Simulation summary

r²SCAN predicts that SnGeC14 (space group P-4m2) has a unit-cell volume (16 atoms) of 122.6 Å³ and a volume per atom of 7.665 Å³.

GGA-PBEsol gives CoCu2Sn (space group Pmmn) a volume of the unit cell of 105.0 Å³, a number of formula units Z of 2 and a volume per atom of 13.13 Å³.

r2SCAN+rVV10 gives Ca9Zr5Sn4N18 (space group C2/m) a unit cell volume of 945.4 Å³ and a number of formula units Z of 2.

GGA-PBEsol gives KLiCdO2 (space group P3m1) a unit-cell volume (5 atoms) of 72.17 Å³.